Calculated properties

ScSeTe (space group Cmcm, orthorhombic) | r²SCAN+rVV10 | elastic constant (C44) 0.5 GPa | elastic constant (C55) 22.6 GPa | elastic constant (C66) 28.9 GPa
Al5Hf3 (space group Pmmm, orthorhombic) | r2SCAN | elastic constant (C44) 96.8 GPa | elastic constant (C55) 85.4 GPa | elastic constant (C66) 104 GPa
Ga8Pt2Rh (space group C2/m, monoclinic) | r2SCAN | elastic constant (C11) 168 GPa | elastic constant (C12) 92.1 GPa | elastic constant (C13) 83.1 GPa | elastic constant (C22) 97.8 GPa | elastic constant (C23) 99.9 GPa | elastic constant (C33) 196 GPa
MgPd5Zr4 (space group P4/mmm, tetragonal) | r2SCAN | elastic constant (C11) 123 GPa | elastic constant (C12) 120 GPa | elastic constant (C13) 123 GPa | elastic constant (C33) 168 GPa | elastic constant (C44) 35.2 GPa | elastic constant (C66) 43.8 GPa
EuN3O9 (space group P2_1/c, monoclinic) | r²SCAN+rVV10 | elastic constant (C11) 41.6 GPa | elastic constant (C12) 16.1 GPa | elastic constant (C13) 11.7 GPa | elastic constant (C22) 77.7 GPa | elastic constant (C23) 7.3 GPa | elastic constant (C33) 38.6 GPa
Ga2IrPd2 (space group Cmmm, orthorhombic) | r2SCAN (remark: elastically unstable) | elastic constant (C11) 287 GPa | elastic constant (C12) 155 GPa | elastic constant (C13) 114 GPa | elastic constant (C22) 270 GPa | elastic constant (C23) 123 GPa | elastic constant (C33) 282 GPa
Co11CuO16 (space group P2/m, monoclinic) | r²SCAN+U | elastic constant (C11) 346 GPa | elastic constant (C12) 126 GPa | elastic constant (C13) 178 GPa | elastic constant (C22) 343 GPa | elastic constant (C23) 173 GPa | elastic constant (C33) 296 GPa
low-temperature lithium arsenate | r2SCAN | elastic constant (C11) 127 GPa | elastic constant (C12) 52.1 GPa | elastic constant (C13) 39.9 GPa | elastic constant (C22) 127 GPa | elastic constant (C23) 37.1 GPa | elastic constant (C33) 129 GPa
Ca2F2O2 (space group C2/m, monoclinic) | r2SCAN | elastic constant (C44) 50.5 GPa | elastic constant (C55) 59.9 GPa | elastic constant (C66) 46.6 GPa | elastic constant (C15) -0.7 GPa | elastic constant (C25) 6.1 GPa | elastic constant (C35) 6.4 GPa
Al2S14SiY6 (space group P3, trigonal) | r2SCAN | elastic constant (C15) 3.3 GPa
C10H18BrNO4S (space group P21) | r²SCAN+rVV10 | elastic constant (C46) 0.3 GPa
tetragonal scheelite bismuth vanadate | r2SCAN | elastic constant (C11) 208 GPa | elastic constant (C12) 133 GPa | elastic constant (C13) 101 GPa | elastic constant (C33) 183 GPa | elastic constant (C44) 44.0 GPa | elastic constant (C66) 73.2 GPa
InSi3Sr2Zn4 (space group P-4m2, tetragonal) | r2SCAN | elastic constant (C11) 112 GPa | elastic constant (C12) 43.4 GPa | elastic constant (C13) 36.8 GPa | elastic constant (C33) 139 GPa | elastic constant (C44) 35.6 GPa | elastic constant (C66) 42.8 GPa
Al2La3Pt4 (space group C2/m, monoclinic) | r2SCAN | elastic constant (C44) 8.1 GPa | elastic constant (C55) 30.6 GPa | elastic constant (C66) 27.9 GPa | elastic constant (C15) -0.5 GPa | elastic constant (C25) -2.2 GPa | elastic constant (C35) 2.9 GPa
Ag4CuPd (space group C2/m, monoclinic) | r2SCAN | elastic constant (C11) 180 GPa | elastic constant (C12) 101 GPa | elastic constant (C13) 89.0 GPa | elastic constant (C22) 174 GPa | elastic constant (C23) 86.5 GPa | elastic constant (C33) 192 GPa
ZnFeSnO4 (space group Imma) | r²SCAN+U | elastic constant (C11) 221 GPa | elastic constant (C12) 92.2 GPa | elastic constant (C13) 124 GPa | elastic constant (C22) 311 GPa | elastic constant (C23) 130 GPa | elastic constant (C33) 223 GPa
Mn8TiZr3 (space group P1, triclinic) | r2SCAN | elastic constant (C24) -5.9 GPa | elastic constant (C25) -0.8 GPa | elastic constant (C26) -0.2 GPa | elastic constant (C34) 3.8 GPa | elastic constant (C35) 0.6 GPa | elastic constant (C36) 2.3 GPa
MnS4Sc2 (space group C2/m, monoclinic) | r2SCAN | elastic constant (C46) -2.2 GPa
Pd5PtAl6 (space group Immm) | r2SCAN | elastic constant (C11) 277 GPa | elastic constant (C12) 157 GPa | elastic constant (C13) 94.8 GPa | elastic constant (C22) 213 GPa | elastic constant (C23) 157 GPa | elastic constant (C33) 277 GPa
Li3NbO4 (space group Pmn21) | r2SCAN | elastic constant (C44) 38.4 GPa | elastic constant (C55) 44.4 GPa | elastic constant (C66) 32.7 GPa
Ir4LaZn (space group P-6m2, hexagonal) | r2SCAN | elastic constant (C11) 319 GPa | elastic constant (C12) 161 GPa | elastic constant (C13) 135 GPa | elastic constant (C33) 413 GPa | elastic constant (C44) 79.0 GPa
Ga6LaSc (space group P4/mmm, tetragonal) | r2SCAN | elastic constant (C11) 123 GPa | elastic constant (C12) 41.8 GPa | elastic constant (C13) 46.5 GPa | elastic constant (C33) 121 GPa | elastic constant (C44) 42.6 GPa | elastic constant (C66) 33.6 GPa
Ti2TaNb3 (space group P-1) | r2SCAN | elastic constant (C45) -2.7 GPa | elastic constant (C46) 1.2 GPa | elastic constant (C56) -7.2 GPa
AlCdCuS3 (space group Cm, monoclinic) | r2SCAN | elastic constant (C46) -7.3 GPa